Calculated properties

intermetallic Mg3Pt2Cu in P4/mmm | r2SCAN | unit cell volume (Z = 1) 92.20 Å³
PtPbAsO6 in P312 | HSE03 | cell volume V 110.9 Å³ | number of formula units Z 1